Compound	Symmetry	Method	Superconducting gap variation across the Fermi surface (r2SCAN, SOC-corrected where applicable) [%]	London magnetic penetration depth of the defect-free crystal (r2SCAN plus any SOC correction) [nm]	Coherence length ξ of the defect-free superconductor from r2SCAN, with any correction for spin-orbit interaction [nm]	λ × mean-squared phonon energy from r2SCAN (SOC correction included, if any) [meV²]	r2SCAN logarithmically averaged phonon energy ħω_log, with the spin-orbit coupling correction if any [meV]	Defect-free depairing current density jdp [MA/cm²]
MgTi3N4	Cmmm	r2SCAN meta-GGA	62	49	85	1100	32.6	50